Computed values

formula; space group; method; result; lab value
LiPaUO6; Pbcn; r2SCAN; "density 8.68 g/cm^3; energy relative to competing phases 26 meV atom⁻¹; E_coh 6.72 eV per atom"; -
fluorite-type strontium bromide; -; SCAN; density 4.13 g/cm^3; SrBr2 (P4/n): density = 4216 kg/m³ (297 K)